Formula & Space group & Functional & Result \\
\hline
CaMg2VF8 & Cmmm & r²SCAN+U & m*_DOS (electrons) 0.35 m0; conduction-band effective DOS at 300 K 5.2e+18 cm⁻³; splitting between the lowest CB and the next like-spin CB 1.03 eV; energy separation to the opposite-spin conduction band minimum 0.21 eV; m_h* (DOS) 26 m0; valence-band effective DOS at 300 K 3.2e+21 cm⁻³ \\
AgIrF7 & Pnma & r²SCAN & m*_DOS (electrons) 0.92 m0; conduction-band effective DOS at 300 K 2.2e+19 cm⁻³; splitting between the lowest CB and the next like-spin CB 0.24 eV; effective mass of holes 4.3 m0; m_h* (DOS) 9.0 m0; valence-band effective DOS at 300 K 6.7e+20 cm⁻³ \\
Cs2SrU2S7 & I4/mmm & r²SCAN+rVV10 & m*_DOS (electrons) 11 m0; conduction-band effective DOS at 300 K 9.1e+20 cm⁻³; splitting between the lowest CB and the next like-spin CB 0.00 eV; m_h* (DOS) 27 m0; valence-band effective DOS at 300 K 3.5e+21 cm⁻³; ΔE to next VB (same spin) 0.00 eV \\
RbPuO3Cl & P2_1/m & r²SCAN & m*_DOS (electrons) 14 m0; conduction-band effective DOS at 300 K 1.3e+21 cm⁻³; splitting between the lowest CB and the next like-spin CB 0.03 eV; effective mass of holes 32 m0; m_h* (DOS) 15 m0; valence-band effective DOS at 300 K 1.5e+21 cm⁻³ \\
TlPuVCl6 & P-31c & r²SCAN+U+rVV10 & m*_DOS (electrons) 21 m0; conduction-band effective DOS at 300 K 2.4e+21 cm⁻³; splitting between the lowest CB and the next like-spin CB 0.00 eV; m_h* (DOS) 22 m0; valence-band effective DOS at 300 K 2.6e+21 cm⁻³; ΔE to next VB (same spin) 0.00 eV \\
BaV2F6 & P-31m & r²SCAN+U & m*_DOS (electrons) 0.56 m0; conduction-band effective DOS at 300 K 1.1e+19 cm⁻³; splitting between the lowest CB and the next like-spin CB 1.48 eV; ΔE to next VB (same spin) 0.00 eV \\
SrRuO4 & I4_1/a & r²SCAN & m*_DOS (electrons) 5.5 m0; conduction-band effective DOS at 300 K 3.3e+20 cm⁻³; splitting between the lowest CB and the next like-spin CB 0.00 eV; effective mass of holes 8.9 m0; m_h* (DOS) 10 m0; valence-band effective DOS at 300 K 8.4e+20 cm⁻³ \\
LiBa3Ru2O9 & Cmcm & r²SCAN & m*_DOS (electrons) 7.5 m0; conduction-band effective DOS at 300 K 5.1e+20 cm⁻³; splitting between the lowest CB and the next like-spin CB 0.00 eV; effective mass of holes 4.8 m0; m_h* (DOS) 4.9 m0; valence-band effective DOS at 300 K 2.7e+20 cm⁻³ \\